First-principles data

- Pb2Po2S3Sb2 [P-3m1, trigonal]: rev-vdW-DF2 (remark: doubtful: the gap is so narrow that the bands may be crossed or inverted) calculated energy gap 0.02 eV
- Hf3ZrBi2P2 [P3m1]: r2SCAN (remark: metallic, and in good metals electrons carry most of the heat) B/G 1.72, longitudinal wave velocity 4.43 km s⁻¹, transverse wave speed cT 2.53 km s⁻¹, average speed of sound 2.82 km s⁻¹, characteristic Debye temperature Θ 302 K, lower limit of lattice thermal conductivity 0.68 W/m-K
- vertical CF/WS2 heterostructure of monolayers: r2SCAN+rVV10 interlayer binding energy per unit area 15.7 meV/Å², interlayer spacing 3.02 Å
- Ge3Sr5(101) slab [I4/mcm, tetragonal], terminated by a half-occupied layer of Sr, with Sr and Ge beneath: r2SCAN Sr surface-atom displacement along the outward normal, referenced to the slab center 0.12 Å
- Cu2ZnSiSe2S2 [Pmn21]: r2SCAN ionisation energy of a hydrogen-like donor 30.7 meV, effective donor Bohr radius aD 24.9 Å, effective static dielectric constant seen by a point charge 9.4
- C10H8N6O4Tl2 [P2_1/c, monoclinic]: r2SCAN+rVV10 shear modulus 6.9 GPa, elastic modulus 18.7 GPa, Poisson coefficient 0.36, crystallographic density Dx 3.42 g/cc, bulk modulus −V(∂P/∂V) 18.8 GPa, elastic anisotropy index Aᵁ 6.0
- stannite Cu2ZnSiTe4 [I-42m], +3% biaxial strain in the (110) plane: vdW-DF3-opt2 calculated energy gap 0.00 eV [experiment: unstrained Cu2ZnSiTe4 (stannite, I-42m): band gap 1.47 eV (300 K, direct)]
- Ba6GaInO10 [I-42m, tetragonal]: WC (remark: doubtful: it includes the strain energy of another functional's geometry) formation energy -2.36 eV atom⁻¹
- Al3LaMg4 [P4/mmm, tetragonal]: PET-OMat-S (machine-learned potential) bulk modulus B 47 GPa
- Li4FeTaO6 [C2]: r2SCAN+U distance to the convex hull 18 meV per atom, crystallographic density Dx 5.40 g/cc, ΔEf with SOC -2.487 eV atom⁻¹
- Ca2F8Pb [C2/m, monoclinic]: r2SCAN mh* along c 3.3 m_e, mh* (⊥ bc plane) 49 m_e
- C21H15FO2 [P2_1, monoclinic]: r2SCAN+rVV10 electron effective mass 11.00 m_e
- Rb2Sb2Ti [Ibam, orthorhombic]: r2SCAN+rVV10 first-neighbor distance r(Ti–Sb) 2.68 Å, first-neighbor distance r(Rb–Sb) 3.70 Å
- CoFeGa [I4mm, tetragonal]: r2SCAN (remark: metallic, and in good metals electrons carry most of the heat) B/G 2.22, longitudinal wave velocity 5.48 km s⁻¹, transverse wave speed cT 2.91 km s⁻¹, average speed of sound 3.25 km s⁻¹, characteristic Debye temperature Θ 421 K, lower limit of lattice thermal conductivity 1.2 W/m-K
- Na2Gd2Ti3O10 [I4/mmm], (001) surface, ending in Na over O, from the bulk band edges: r2SCAN valence band maximum below the vacuum level 4.98 eV
- carbon [Fd-3m, cubic], substitutional Mg (MgC): r2SCAN with HSE06 band edges (0/−) level relative to the valence band maximum 2.26 eV, (0/−) level's depth below the conduction band minimum 3.05 eV, (−/2−) level relative to the valence band maximum 3.14 eV, (−/2−) level's depth below the conduction band minimum 2.16 eV
- LaMoO6Sc [P312, trigonal]: r2SCAN (remark: signs depend on the cell's orientation) r22 Pockels coefficient 3.58 pm/V, r41 Pockels coefficient -1.38 pm/V
- Ti0.25Zr0.75B2 [P6/mmm, hexagonal], configurationally random alloy: r2SCAN ⟨dNN(Ti–B)⟩ 2.49 Å, ⟨dNN(Zr–B)⟩ 2.52 Å
- LaAg(SeO4)2 [P-1], (01-1) surface, ending in O over half a plane of O, LaSe and O, from the bulk band edges: r2SCAN surface electron affinity (EA) 3.72 eV
- Sn3SeTe2 [P-3m1], on the lattice of Ge3SeTe2: r2SCAN avg. NN distance rNN 2.964 Å, avg. 1NN shell distance (Sn site) 2.979 Å
- As–Te glass (27 at.% As and 73 at.% Te): r2SCAN+rVV10 (remark: a learned potential made the glass; its conductivities tend to be high) Cahill minimum lattice thermal conductivity at 300 K 0.23 W/m-K, Cahill-Pohl minimum thermal conductivity at high temperature 0.23 W/m-K, longitudinal wave velocity 2.12 km s⁻¹, shear wave speed 1.12 km s⁻¹
- O9Pb3Ti2Zr(100) slab [Pmm2, orthorhombic], Pb3O3-terminated, with ZrTi2O6 beneath, from the bulk band edges: r2SCAN surface electron affinity (EA) 2.47 eV
- CdSe2Zn [R3m, rhombohedral], missing Cd atom (VCd): HSE06 (remark: further charges may be stable) (2+/0) level relative to the valence band maximum 0.29 eV, (2+/0) level's depth below the conduction band minimum 1.43 eV, (0/−) level relative to the valence band maximum 0.51 eV, (0/−) level's depth below the conduction band minimum 1.21 eV, (−/2−) level relative to the valence band maximum 0.76 eV, (−/2−) level's depth below the conduction band minimum 0.97 eV
- crystalline Ni3Cd on amorphous HfO2 with 2 O/nm² between them: r2SCAN (remark: a learned potential made the glass) Φm,vac (separated metal slab) 4.820 eV, work per unit area to separate the interface without relaxation 1.983 J/m^2